DFT results

CuBSe2 [Pna21], selenium self-interstitial / r2SCAN with HSE06 band edges / relaxation energy (hole capture at charge -2) 0.13 eV / mean phonon energy (hole capture at charge -2) 32 meV
Cu2MgO4 [I41/a], Cu on Mg's site / r2SCAN with HSE06 band edges / relaxation energy (hole capture at charge 0) 0.16 eV / mean phonon energy (hole capture at charge 0) 43 meV / lower bound on the Huang Rhys factor (hole capture at charge 0) 3.8 / emission width at 300 K (hole capture at charge 0) 0.24 eV
BaZn(CO3)F2 [P63/m], N on O's site / r2SCAN with HSE06 band edges (remark: further charges may be stable) / relaxation energy (electron capture at charge 0) 1.40 eV / mean phonon energy (electron capture at charge 0) 87 meV / lower bound on the Huang Rhys factor (electron capture at charge 0) 16.1 / classical barrier to nonradiative capture (electron capture at charge 0) 1.53 eV / emission peak if radiative (electron capture at charge 0) 2.92 eV / emission width at 300 K (electron capture at charge 0) 0.85 eV
RhF3 (rhodium(III) fluoride) [R-3c], fluorine self-interstitial / r2SCAN with HSE06 band edges / relaxation energy (hole capture at charge -1) 0.50 eV / emission width at 300 K (hole capture at charge -1) 0.39 eV
tetragonal perovskite barium titanium oxide, substitutional iron impurity at the barium site / DFT-HSE06 (remark: By its imaginary polar vibration the perfect crystal would distort at 0 K, and these numbers are for the undistorted form) / relaxation energy (hole capture at charge 0) 1.59 eV / mean phonon energy (hole capture at charge 0) 47 meV / lower bound on the Huang Rhys factor (hole capture at charge 0) 33.8 / classical barrier to nonradiative capture (hole capture at charge 0) 0.00 eV